Simulation summary

formula; space group; case; theory; result; lab value
ZnO; P3m1; -1.2% biaxial strain in the (0001) plane; HSE06; calculated band gap 2.43 eV; unstrained ZnO (wurtzite, P63mc): band gap 3.37 eV (bulk)
HfZrTi; P-6m2, No. 187; -; r2SCAN; "Ti-site μ_spin magnitude (incl. SOC) 0.34 μ_B; total spin moment (SOC included) 0.16 μB per formula unit"; -
Ni2ZnSi; Fm-3m; -; r2SCAN; "number of electrons in occupied 3d states per Ni atom 9.0; nickel 3d band centre (filled states only, Fermi level at zero) -2.38 eV; number of electrons in occupied 3d states per Zn atom 9.9; zinc 3d band centre (filled states only, Fermi level at zero) -8.00 eV; number of electrons in occupied 3p states per Si atom 3.4; silicon 3p band centre (filled states only, Fermi level at zero) -5.03 eV"; -
CdTiO3; Pnma, No. 62; -; r²SCAN shifted to the HSE06 gap; "long-wavelength refractive index 2.36; electronic part of the relative permittivity (ε_el) 5.58; RI at 589 nm 2.47; optical birefringence (λ → ∞) 0.016; birefringence value (Δn) at λ = 589 nm 0.022; ν_d 17"; -